formula, symmetry, case, theory, remark, formation energy with Fermi level in mid gap [eV]
tetragonal Ga₄SnSb₂Se, I4̄2m, "v_Sb defect, optimal growth conditions for forming the defect", r2SCAN+rVV10 with HSE06 band edges, -, 1.92
Ag2SnSe2S, Cmc21, "Sb on Sn's site, in the growth that favours it most", r2SCAN+rVV10 with HSE06 band edges, further charges may be stable, 0.48
rhombohedral GeSb₂Te₄ (GST124), R3m, "v_Te defect, 3a position (0, 0, 0.11), optimal growth conditions for forming this defect", r2SCAN+rVV10 with HSE06 band edges, further charges may be stable, 1.09
wolframite-type InVO4, P2/c, "Co on In's site, in the growth that favours it most", r2SCAN with HSE06 band edges, further charges may be stable, 0.96
polar orthorhombic zirconia, -, "Y_Zr defect, optimal growth conditions for forming the defect", r2SCAN with HSE06 band edges, -, -0.02
orthorhombic BaYCuTe₂Se, Cmcm, "N_Se defect, optimal growth conditions for forming the defect", r2SCAN+rVV10 with HSE06 band edges, -, 2.49
orthorhombic Er₂HfS₅ (erbium hafnium sulfide), Pnma, "Hf_Er defect, optimal growth conditions for forming the defect", r2SCAN with HSE06 band edges, -, 0.08
monoclinic Zn₂Te₃O₈, C2/c, "Oᵢ defect, optimal growth conditions for forming the defect", r2SCAN with HSE06 band edges, further charges may be stable, 1.16
Mg2Al2S5, P-3m1, "Sc on Mg's site, in the growth that favours it most", r2SCAN+rVV10 with HSE06 band edges, -, -0.72
hexagonal LiMg₄Os₂H₁₃ (lithium magnesium osmium hydride), P6₃/mmc, "Al_Mg defect, 4e site (0, 0, 0.15), in equilibrium with the decomposition products of the host", r2SCAN with HSE06 band edges, further charges may be stable, 1.48
cubic ordered In₀.₂₅Al₀.₇₅Sb, P4̄3m, "v_In defect, optimal growth conditions for forming the defect", r2SCAN+rVV10 with HSE06 band edges, -, 2.20
cubic AgIn₅S₈ (silver indium sulfide), F4̄3m, "v_Ag defect, optimal growth conditions for forming the defect", r2SCAN with HSE06 band edges, -, 0.94
cubic La₃Au₃Bi₄ intermetallic, I4̄3d, "v_Au defect, optimal growth conditions for forming the defect", r2SCAN+rVV10 with HSE06 band edges, -, 0.29
Sm3Au3Bi4, I-43d, "Mg on Sm's site, in the growth that favours it most", r2SCAN+rVV10 with HSE06 band edges, -, 0.94
orthorhombic Ba₂CaPd₃O₆ (barium calcium palladium oxide), Fmmm, "Hᵢ defect, optimal growth conditions for forming the defect", r2SCAN with HSE06 band edges, further charges may be stable, 1.32
rhombohedral Bi₃InO₆ (bismuth indium oxide), R3̄, "Cl_O defect, 18f (0.06, 0.2, 0.39), growth conditions giving the lowest defect formation energy", r2SCAN with HSE06 band edges, further charges may be stable, 1.46
orthorhombic CaB₄S₇, Pmn2₁, "La_Ca defect, optimal growth conditions for forming the defect", r2SCAN with HSE06 band edges, further charges may be stable, 0.36
monoclinic SrAlF₅ (strontium aluminum fluoride), P2₁/c, "S_F defect, Wyck. 4e, frac. coords 0.22 0.61 0.85, defect's lowest-energy growth limit", r2SCAN with HSE06 band edges, further charges may be stable, 2.76
stibioclaudetite (SbAsO3), P21/c, "Sb vacancy, in the growth that favours it most", r2SCAN+rVV10 with HSE06 band edges, further charges may be stable, 3.62
triclinic In(SeO₃)(OH), P1̄, "F_O defect, 2i, frac. coords. 0.35 0.88 0.31, growth conditions minimizing the defect's E_form", r2SCAN with HSE06 band edges, further charges may be stable, 0.68
monoclinic HfSnSi₂O₇, C2, "Al_Si defect, optimal growth conditions for forming the defect", r2SCAN with HSE06 band edges, -, -0.46
monoclinic C₉H₅N₃, P2₁/c, "Si_N defect, 4e site (0.38, 0.04, 0.66), in equilibrium with the decomposition products of the host", r2SCAN+rVV10 with HSE06 band edges, -, 4.56
LaAgOTe, P4/nmm, "La vacancy, in the growth that favours it most", r2SCAN with HSE06 band edges, -, -0.51
LiAlGe, F-43m, "Cr on Li's site, in the growth that favours it most", r2SCAN with HSE06 band edges, further charges may be stable, 0.94